First-principles data

- LaCrO3 (space group Pm-3m), (210) surface, ending in half a plane of LaO over CrO2, from the bulk band edges: HSE06 surface electron affinity 0.79 eV
- tetragonal AgCuCdSiTe4 (space group I-4): HSE06 + spin-orbit coupling intrinsic electrical conductivity in the a direction divided by the relaxation time at 600 K 0.00028 ×10¹⁸ per Ω m s, intrinsic electrical conductivity in the a direction divided by the relaxation time at 900 K 0.013 ×10¹⁸ per Ω m s, intrinsic electrical conductivity in the c direction divided by the relaxation time at 600 K 0.00026 ×10¹⁸ per Ω m s, intrinsic electrical conductivity in the c direction divided by the relaxation time at 900 K 0.012 ×10¹⁸ per Ω m s
- monoclinic Ca2TiO(PO4)2 (space group Cc): r2SCAN (remark: signs depend on the cell's orientation) d33 (SHG) 7.57 pm/V, d11 (SHG) 4.58 pm/V, d13 (SHG) 3.30 pm/V, d31 (SHG) 3.23 pm/V, d32 (SHG) 0.96 pm/V, d12 (SHG) 0.93 pm/V
- monoclinic Ga4AlAs3N2 (space group C2): AK13 (remark: doubtful) average electronic part of the relative permittivity 8.838, long-wavelength refractive index n∞ averaged over polarisation directions 2.973
- rhombohedral Ba7Zr(BO3)6 (space group R-3), substitutional Be impurity at the B site: HSE06 (1+/0) level relative to the valence band maximum 0.75 eV, (1+/0) level's depth below the conduction band minimum 4.99 eV, (0/1-) level relative to the valence band maximum 1.25 eV, (0/1-) level's depth below the conduction band minimum 4.49 eV
- FeAs2 (010) (Pnnm)/GaP (110) (F-43m) stack: r2SCAN+rVV10 with HSE06 band edges VBO (FeAs2 − GaP) -0.38 eV, CBO (FeAs2 − GaP) -1.27 eV
- cubic Co2HfIn (space group Fm-3m), double counting: fixed, bands: pbesol, kelvin: 600: PBEsol+DMFT at 600 K with a fixed double counting magnetic-ion share of the DMFT DOS at the gap edge where that share is smaller (0 if gapless or if a wide band sets the gap) 0.00 %
- film of CoSn2 (110) (I4/mcm) on InSe (0001) (R3m): r2SCAN+rVV10 with HSE06 band edges (remark: this method failed a lab check: a barrier's change between two metals on one substrate) electron Schottky barrier -0.01 eV, hole Schottky barrier 1.13 eV
- tetragonal Rh6AgAuZn4 (space group I4/mmm): r2SCAN E_f -0.17 eV atom⁻¹
- Sr2Al3Si (space group R-3m): r2SCAN number of 3p electrons per aluminum atom in filled states 2.4, DOS-weighted average of E − EF over occupied Al 3p states -2.88 eV, number of 3p electrons per silicon atom in filled states 3.3, DOS-weighted average of E − EF over occupied Si 3p states -2.50 eV
- Ga3AlNP3 (space group Pmm2): PBEsol0 calculated lowest direct bandgap 2.152 eV
- monoclinic ordered Mg2Sn0.5Si0.5O4 (space group C2/m), neutral missing O atom (next to 3 Mg and 1 Sn), 28-atom host supercell: DD-RSH-CAM calculated widest gap in the density of states around EF 5.304 eV, calculated electronic gap between occupied and empty levels 5.304 eV
- orthorhombic TmNiAl4 (space group Cmcm): r2SCAN number of 5d electrons per thulium atom in filled states 2.4, DOS-weighted average of E − EF over occupied Tm 5d states -2.66 eV, number of 3d electrons per nickel atom in filled states 8.9, DOS-weighted average of E − EF over occupied Ni 3d states -2.65 eV, number of 3p electrons per aluminum atom in filled states 2.2, DOS-weighted average of E − EF over occupied Al 3p states -3.64 eV
- orthorhombic YCuSnSe3 (space group Cmcm): r2SCAN theoretical density 5.92 g/cm³
- cubic ZrAu2Al (space group Fm-3m), substitutional Hf impurity at the Zr site, 1 of 8 replaced: r2SCAN energy of substitution 0.20 eV
- Ca2InOsO6 (space group P21/c), (010) surface, ending in O over O: r2SCAN surface formation energy 1.44 J m⁻²
- Na3Y(CO3)3 (space group Ama2), at 300 K: r2SCAN third-order force as a percentage of the second-order force for classical thermal displacements 14
- TiP deposited on β-Ga2O3 (100): r2SCAN with HSE06 band edges (remark: this method failed its lab check) electron Schottky barrier 0.15 eV, hole Schottky barrier 4.04 eV
- rhombohedral Cu3TeS3F (space group R3m): r2SCAN shifted to the HSE06 gap calculated energy difference ΔE (absorption onset minus band gap) 0.48 eV, direct absorption onset at α = 10 μm⁻¹ 2.04 eV, linear absorption coefficient (direct transitions, 589 nm) 12 per μm, ideal solar cell efficiency η (thickness L = 0.5 μm, direct absorption) 18.0 %
- rhombohedral Ba3LuYS6 (space group R-3c): r2SCAN+rVV10 mh* (ab plane) 2.1 m_0, c-axis hole effective mass 2.4 m_0
- orthorhombic MgHfPt4Si2 (space group Amm2): r2SCAN principal EFG component Vzz at the Mg site 0.76 ×10²¹ V/m², EFG asymmetry (Mg) 0.25, magnitude of CQ(Mg) 3.67 MHz, highest ν_NQR(Mg) 1.09 MHz
- rhombohedral PbTi(BO3)2 (space group R-3): r2SCAN + spin-orbit coupling spin-orbit-induced spin splitting in the valence band 0.00 meV, valence-band spin-splitting strength αv 0.00 eV Å, conduction band spin-splitting energy 0.00 meV, conduction-band spin-splitting constant α 0.00 eV Å
- orthorhombic CoNiPt2 (space group Pmmm): r2SCAN color coordinate L* 86, a* 0.00, b* coordinate in CIELAB colour space 1, chroma (C*ab) 1
- NbN (10-10) (P-6m2) on MoTe2 (001) (P2_1/m): r2SCAN+rVV10 interfacial work of separation 0.453 J m⁻², closest atomic contact across the interface 3.33 Å, contact potential Vc 0.700 eV